Computed values

r2SCAN+rVV10 run on hexagonal ScAuTe3 (space group P6_3/mmc, No. 194) finished: unit cell volume (10 atoms) = 309.9 Å³, volume per atom = 30.99 Å³
DFT (PBEsol) run on cubic ZnZr (space group Pm-3m, No. 221) finished: cell volume = 35.78 Å³, number of formula units Z = 1
DFT (PBEsol) run on monoclinic ZnPdAgSi2 (space group C2, No. 5) finished: unit cell volume = 165.3 Å³, number of atoms in the cell = 10, volume per atom = 16.53 Å³
PET-OMat-S (machine-learned potential) run on CsRb3Te2 (space group P-4m2) finished: cell volume (6 atoms) = 330.8 Å³
r2SCAN meta-GGA run on rhombohedral Al3CuNi (space group R3m, No. 160) finished: unit cell volume (hexagonal axes) = 201.0 Å³, number of atoms in the cell = 15, volume per atom = 13.40 Å³
DFT (PBEsol) run on barysilite-type Pb3Si2O7 finished: cell volume (hexagonal axes) = 3436 Å³, number of atoms in the cell = 216
SevenNet-0 (machine-learned potential) run on trigonal InPd6La2 (space group P-3m1, No. 164) finished: unit-cell volume = 185.7 Å³, number of atoms in the cell = 9, volume per atom = 20.63 Å³
CHGNet 0.3.0 (machine-learned potential) run on orthorhombic Bi4Ba5 (space group Cmce, No. 64) finished: conventional cell volume (36 atoms) = 1627 Å³, volume per atom = 45.21 Å³
r2SCAN+rVV10 run on rhombohedral ScTi2N (space group R-3m, No. 166) finished: unit cell volume (hexagonal axes, Z = 3) = 178.9 Å³, volume per atom = 14.91 Å³
optB86b-vdW run on CaTe3 (space group P21/m) finished: unit cell volume = 247.4 Å³, number of formula units Z = 2
DFT (PBEsol) run on Li2IrReO6 (space group R3) finished: unit cell volume (hexagonal axes, Z = 3) = 295.6 Å³
r2SCAN meta-GGA run on tetragonal GaAuCu2Se4 (space group I-42m, No. 121) finished: unit-cell volume = 355.5 Å³, number of atoms in the cell = 16
r2SCAN meta-GGA run on cubic AlMoTi2 (space group Fm-3m, No. 225) finished: cell volume V (16 atoms) = 254.8 Å³, volume per atom = 15.92 Å³
PET-MAD-S 1.6 (machine-learned potential) run on trigonal ZnCdS2 (space group P3m1, No. 156) finished: unit cell volume = 89.50 Å³, number of formula units Z = 1, volume per atom = 22.38 Å³
HSE06+D3(BJ) run on monoclinic HfH2Se2 (space group C2/m, No. 12) finished: cell volume = 198.8 Å³, number of atoms in the cell = 10
PET-MAD-S 1.6 (machine-learned potential) run on CsI (space group Fm-3m) finished: unit cell volume (8 atoms) = 469.0 Å³